DFT results

When SiGe in P63/mmc is calculated with optB86b-vdW, the unit cell volume is 73.89 Å³ and the number of formula units Z is 2.